DFT results

According to LDA, iron monophosphide (F$\bar{4}$3m, No. 216) has a unit cell volume (8 atoms) of 115.4 Å³.